| formula | symmetry | case | theory | result |
|---|---|---|---|---|
| TiAl3-type Pt$_{3}$V | - | ε$_{biax}$ = +3% in the (100) plane, all other strains zero | MACE-MPA-0 (machine-learned potential) | lowest zone-centre optic mode frequency (negative when imaginary) 70.92 cm^-1 |
| Al$_{6}$As$_{5}$Bi$_{2}$Ga | #160 | - | DFT-PBEsol | lowest zone-centre optic mode frequency (negative when imaginary) 24.50 cm^-1; κ$_{l}$,avg (300 K) 10.72 W/(m K); lattice thermal conductivity κ$_{⊥}$ (normal to c) at 300 K 13.93 W/(m K); c-axis phonon thermal conductivity κ$_{ph}$ at T = 300 K 4.296 W/(m K); κ$_{l}$,avg (300 K, no isotope scattering) 10.74 W/(m K) |